DFT results

formula; symmetry; functional; result
Ba2ScVO6; Fm-3m; r²SCAN; volume of the unit cell (40 atoms) 521.2 Å³
PtNi₂Fe₆; C2/m; r²SCAN; "cell volume 217.6 Å³; number of formula units Z 2"
CaPbZr2O6; I-42m; GGA-PBEsol; "volume of the conventional unit cell 268.1 Å³; number of atoms in the cell 20"
TiGeN2O; Cc; GGA-PBEsol; "cell volume V 308.3 Å³; number of atoms in the cell 20"
Si2GeC; P-4m2; PET-OMAD-S (machine-learned potential); cell volume V (Z = 1) 59.88 Å³
CdPbSTe; R3m; PET-MAD-S 1.6 (machine-learned potential); "cell volume V (hexagonal axes) 656.1 Å³; number of atoms in the cell 24"
Li; Im-3m; GGA-PBEsol; "unit cell volume 40.54 Å³; number of atoms in the cell 2"
Pb₄Se₃Te; Cmmm; r²SCAN; "unit cell volume 492.8 Å³; number of formula units Z 2"
C₂H₁₈CdN₂O₁₂S₂; P1̄; r2SCAN+rVV10; volume of the conventional unit cell (Z = 1) 324.5 Å³
Ag₅Sr; P6/mmm; SCAN+rVV10; "volume of the conventional unit cell 126.8 Å³; number of atoms in the cell 6"
AgLi₂Sb; Fm3̄m; GGA-PBEsol; "cell volume V 272.2 Å³; number of atoms in the cell 16"
V₂CdO₆; C2/m; CHGNet 0.3.0 (machine-learned potential); "volume of the conventional unit cell (Z = 2) 261.4 Å³; volume per atom 14.52 Å³"
Bi₂CuV₄Ti; I4/mcm; GGA-PBE; "cell volume V 544.3 Å³; number of atoms in the cell 32"
BaO₂C₂N₂; P2₁/m; GGA-PBE; "cell volume V 233.2 Å³; number of formula units Z 2"
lithiated spinel TiLiO₂; -; r²SCAN; "conventional cell volume 576.6 Å³; number of atoms in the cell 64; volume per atom 9.010 Å³"
WO3; Cmcm; vdW-DF-cx; "volume of the unit cell 225.4 Å³; number of atoms in the cell 16; volume per atom 14.09 Å³"